Calculated properties

When the (0001) surface of Fe3As in P63/mmc (6.3 Å film) is calculated with HSE03, the work function is 4.40 eV.